Task: estimate the r2SCAN, harmonic result for monoclinic Ni$_4$AlSi$_3$ (Pm).
Answer: ratio of the lowest phonon gap's upper edge to its lower (1 if there is no gap) by r2SCAN 1, zero-point energy by r2SCAN 47.5 meV per atom, vibrational entropy at 298 K by r2SCAN 191.2 J/(mol K) and harmonic heat capacity per volume at 298 K by r2SCAN 2.972 MJ/(m³·K)

Q: What does DFT (r2SCAN) give for tetragonal Sc$_4$Mg$_3$Fe (P4/mmm)?
A: The energy above hull is 37 meV/atom, the cohesive energy is 3.26 eV/atom, the states at Fermi level is 0.76 per eV per atom, the unenhanced Sommerfeld coefficient is 14.40 mJ/(mol K²) and the density is 2.95 g/cm³.

Task: estimate the PBEsol+DMFT result for monoclinic MgYRh$_2$Sn$_2$ (C2/m).
Answer: electronic heat capacity coefficient γ 7.752 mJ/(mol K²)

Task: estimate the PBEsol+DMFT result for CoNi2InSb (P-6m2) (+0.75% uniaxial strain along [1-100]).
Answer: electronic heat capacity coefficient γ 17.290 mJ/(mol K²)

Task: estimate the DFT (r2SCAN) result for monoclinic Fr$_2$Au$_2$Tl (C2/c).
Answer: energy above hull 40 meV/atom, states at Fermi level 0.33 per eV per atom, unenhanced Sommerfeld coefficient 3.90 mJ/(mol K²), density 9.14 g/cm³ and formation energy with spin-orbit coupling -0.214 eV/atom

Q: What does DFT (r2SCAN) give for orthorhombic TiNbGaAl (Pmmm)?
A: The energy above hull is 44 meV/atom, the cohesive energy is 4.83 eV/atom, the states at Fermi level is 0.53 per eV per atom, the unenhanced Sommerfeld coefficient is 4.96 mJ/(mol K²) and the density is 6.16 g/cm³.

Q: What does r2SCAN+U give for trigonal FeAlTeO$_6$ (P$\bar{3}$1c)?
A: The isochoric heat capacity (50 K) is 10.8 J/(mol K), the isochoric heat capacity (100 K) is 44.1 J/(mol K), the isochoric heat capacity (200 K) is 112.5 J/(mol K), the isochoric heat capacity (298 K) is 155.7 J/(mol K), the isochoric heat capacity (600 K) is 202.5 J/(mol K) and the isochoric heat capacity (1000 K) is 216.0 J/(mol K).

Task: estimate the DFT (r2SCAN) result for Pd4AuSb (C2/m).
Answer: energy above hull 55 meV/atom, cohesive energy 4.00 eV/atom, states at Fermi level 0.41 per eV per atom, unenhanced Sommerfeld coefficient 5.82 mJ/(mol K²), density 12.71 g/cm³ and formation energy with spin-orbit coupling -0.266 eV/atom

Q: What does PET-OMat, harmonic, on a structure that the potential relaxed and DFT didn't give for orthorhombic BaLa$_5$Ir$_3$ (Pnma)?
A: The ratio of the lowest phonon gap's upper edge to its lower (1 if there is no gap) by a learned potential is 1, the zero-point energy by a learned potential is 15.4 meV per atom and the vibrational entropy at 298 K by a learned potential is 454.5 J/(mol K).

Q: What does DFT (r2SCAN) give for triclinic Fe$_3$Co (P$\bar{1}$)?
A: The energy above hull is 16 meV/atom, the cohesive energy is 4.80 eV/atom, the states at Fermi level is 0.32 per eV per atom, the unenhanced Sommerfeld coefficient is 3.00 mJ/(mol K²) and the density is 8.20 g/cm³.

Q: What does DFT (r2SCAN) give for Ag2TiV2Se6 (C2/m)?
A: The energy above hull is 36 meV/atom, the cohesive energy is 3.99 eV/atom, the states at Fermi level is 0.19 per eV per atom, the unenhanced Sommerfeld coefficient is 5.1 mJ/(mol K²) and the density is 6.03 g/cm³.

Q: What does a learned potential, harmonic, at constant volume, without any electrons' part, on a structure that the potential relaxed and DFT didn't give for monoclinic Rb$_2$(NH$_2$)Cl (P2$_1$/m)?
A: The harmonic heat capacity at 298 K by a learned potential is 112.8 J/(mol K).